First-principles data

Compound & Symmetry & Case & Method & Remark & Result \\
\hline
Ni$_{2}$Ge & Pmmn & - & AM05 & - & average DOS within approximately ±0.2 eV of the Fermi level 0.459 states/eV per atom \\
L12 Pt$_{3}$Ag & Pm-3m & (311) facet, 7.1 Å film & r2SCAN+SOC & doubtful & average DOS within approximately ±0.2 eV of the Fermi level 1.085 states/eV per atom \\
Sc$_{4}$Ru$_{3}$Ga & R-3m & (10-10) facet, 3.9 Å film & HSEsol & - & average DOS within approximately ±0.2 eV of the Fermi level 0.418 states/eV per atom \\
HfAg$_{3}$S$_{4}$ & P-43m & - & HSE06 & - & average DOS within approximately ±0.2 eV of the Fermi level 0.605 states/eV per atom; G$_{H}$ 9.82 GPa; aggregate Young's modulus Y (VRH) 25.73 GPa; elastic stiffness c11 48.43 GPa; elastic stiffness c12 9.58 GPa; elastic stiffness c44 5.99 GPa \\
LaCdAg$_{3}$Si$_{2}$ & Amm2 & on the lattice of LaCuAg3Si2 & PBEsol & doubtful: the k-mesh, or the interpolation on it, may be too coarse & average DOS within approximately ±0.2 eV of the Fermi level 0.313 states/eV per atom \\
LaIn$_{3}$ & Pm-3m & on the lattice of CaIn3 & WC & doubtful & average DOS within approximately ±0.2 eV of the Fermi level 0.587 states/eV per atom; mean Fermi velocity ⟨v$_{F}$⟩ 4.611 10⁵ m/s \\
La2Co2GeSi & P4mm & - & LDA & - & average DOS within approximately ±0.2 eV of the Fermi level 0.668 states/eV per atom; spin polarization P close to the Fermi level 8.94 %; largest on-site spin moment 0.417 Bohr magnetons \\
PtB & I4$_{1}$/amd & - & r2SCAN+SOC & - & average DOS within approximately ±0.2 eV of the Fermi level 0.462 states/eV per atom \\
MgScIrNi & F-43m & - & r²SCAN & - & average DOS within approximately ±0.2 eV of the Fermi level 0.357 states/eV per atom; mean Fermi velocity ⟨v$_{F}$⟩ 4.219 10⁵ m/s; intraband plasma frequency ω$_{p}$ (isotropic average) 3.636 eV; direction-averaged ρλ 20.90 10⁻¹⁶ Ω m² \\
B8 AlP & - & -1.5% biaxial strain in the (11-20) plane & PBEsol & - & average DOS within approximately ±0.2 eV of the Fermi level 0.159 states/eV per atom; mean Fermi velocity ⟨v$_{F}$⟩ 6.141 10⁵ m/s; strain energy E$_{s}$ 4.687 meV/atom; average in-plane normal stress (+ tensile, − compressive) -3.114 GPa \\
HfCoGe & Pnma & (001) surface, 10.7 Å film & HISS & - & average DOS within approximately ±0.2 eV of the Fermi level 0.546 states/eV per atom \\
Ti4AsInN2 & P-6m2 & on the lattice of Ti4AuInN2 & r2SCAN+SOC & - & average DOS within approximately ±0.2 eV of the Fermi level 0.585 states/eV per atom \\
D022 NbAl3 & I4/mmm & - & LDA & - & average DOS within approximately ±0.2 eV of the Fermi level 0.160 states/eV per atom; mean Fermi velocity ⟨v$_{F}$⟩ 2.960 10⁵ m/s \\
Ta2V2WMn & P4mm & - & r²SCAN & - & average DOS within approximately ±0.2 eV of the Fermi level 0.757 states/eV per atom \\
Mo$_{2}$RhPt & Cmmm & +4.5% shear strain between [100] and [010] & LAK & - & average DOS within approximately ±0.2 eV of the Fermi level 0.664 states/eV per atom; mean Fermi velocity ⟨v$_{F}$⟩ 5.018 10⁵ m/s; strain energy E$_{s}$ 16.70 meV/atom; shear stress σ$_{s}$ 7.746 GPa \\
Hf$_{2}$IrAl$_{3}$ & R-3m & - & HSE06 & - & average DOS within approximately ±0.2 eV of the Fermi level 0.416 states/eV per atom \\
HfAuGa & P-62m & - & OFR2 & - & average DOS within approximately ±0.2 eV of the Fermi level 0.561 states/eV per atom \\
α-Sn & Fd-3m & +2.4% biaxial strain in the (001) plane, other dimensions held & r2SCAN+rVV10 & - & average DOS within approximately ±0.2 eV of the Fermi level 0.048 states/eV per atom; strain energy E$_{s}$ 11.40 meV/atom; average in-plane normal stress (+ tensile, − compressive) 2.172 GPa \\
RhPt$_{3}$ & P4/mmm & - & PBEsol & - & average DOS within approximately ±0.2 eV of the Fermi level 1.892 states/eV per atom; intraband plasma frequency ω$_{p}$ (isotropic average) 7.721 eV; intraband plasma energy for polarisation parallel to the basal plane 7.900 eV; Drude ħω_p (c-axis component) 7.351 eV; direction-averaged ρλ 3.759 10⁻¹⁶ Ω m²; in-plane ρ$_{0}$ × λ (⊥ c) 3.604 10⁻¹⁶ Ω m² \\
La$_{2}$CuZn & R3m & - & rVV10+SOC & - & average DOS within approximately ±0.2 eV of the Fermi level 1.111 states/eV per atom \\
MgAuZn$_{2}$ & I4/mmm & - & LDA & - & average DOS within approximately ±0.2 eV of the Fermi level 0.195 states/eV per atom; mean Fermi velocity ⟨v$_{F}$⟩ 10.79 10⁵ m/s \\
Ru$_{2}$CoNi$_{2}$Al$_{3}$ & R3m & +1% uniaxial strain along [1-100] & PBEsol & - & average DOS within approximately ±0.2 eV of the Fermi level 0.767 states/eV per atom; spin polarization P close to the Fermi level -48.53 %; largest on-site spin moment 1.682 Bohr magnetons; strain energy E$_{s}$ 0.848 meV/atom; applied uniaxial stress (σ > 0 for tension) 2.149 GPa \\
La$_{2}$Au$_{3}$Al$_{4}$Ge & P-4m2 & -3% uniaxial strain along [100], other dimensions held & PBEsol & - & average DOS within approximately ±0.2 eV of the Fermi level 0.371 states/eV per atom; strain energy E$_{s}$ 8.750 meV/atom; applied uniaxial stress (σ > 0 for tension) -4.908 GPa \\
Ba$_{2}$CaAu & P4/mmm & on the lattice of Ba2SrAu & AM05 & - & average DOS within approximately ±0.2 eV of the Fermi level 1.110 states/eV per atom; mean Fermi velocity ⟨v$_{F}$⟩ 3.114 10⁵ m/s \\